DFT results

We ran r2SCAN+U on Ba3Fe3O14Si2Ta in P321 and found that its specific heat at constant volume at 298 K is 0.410 kJ/(kg K).